Calculated properties

When the point defect Si_B in Ba2(BO3)Br (P-3m1, No. 164) (under the most favorable growth conditions for the defect) is calculated with r²SCAN with HSE06 band edges, the formation energy with Fermi level in mid gap is 1.22 eV. When Zr on La's site in Ca2LaNbO6 (Pc) (in the growth that favours it most) is calculated with r²SCAN with HSE06 band edges (remark: further charges may be stable), the formation energy with Fermi level in mid gap is -0.03 eV. When the point defect Zr_Nd in double perovskite Sr2NdTaO6 (under the most favorable growth conditions for the defect) is calculated with r²SCAN with HSE06 band edges (remark: further charges may be stable), the formation energy with Fermi level in mid gap is -1.19 eV. When the point defect O_i in Sn(SO3)2 (P2_1/c, No. 14) (under the most favorable growth conditions for the defect) is calculated with r²SCAN with HSE06 band edges (remark: further charges may be stable), the formation energy with Fermi level in mid gap is 0.05 eV.